| Formula | Symmetry | Method | Result |
|---|---|---|---|
| RbBiCu2Cl6 | R-3, #148 | r2SCAN+rVV10 | hole mass (in the ab plane) 14 m_e |
| PbCdCoO4 | Imma, #74 | r2SCAN+U | hole mass (along a) 1.6 m_e; hole mass (along b) 2.3 m_e; hole mass (along c) 16 m_e |
| CsYMgCl6 | P312 | r2SCAN+rVV10 | hole mass (in the ab plane) 4.1 m_e |
| C14H18Cl2N2S2 | P21/c | r2SCAN+rVV10 | hole mass (at 7° from the normal to the bc plane) 4.9 m_e; hole mass (at 7° from c) 17 m_e; hole mass (along b) 29 m_e |